Simulation summary

orthorhombic intermetallic La$_{2}$Cu$_{2}$Al in Immm, no. 71
functional: r²SCAN
states at the Fermi level per eV per atom of its element (La 5d): 1.53
states at the Fermi level per eV per atom of its element (La 4f): 0.15
states at the Fermi level per eV per atom of its element (Cu 3d): 0.12
states at the Fermi level per eV per atom of its element (Al 3p): 0.65

cubic B4 O12 Si3 (111) surface in I-43d, no. 220
functional: r²SCAN
remark: may be polar
surface energy: 1.35 J/m²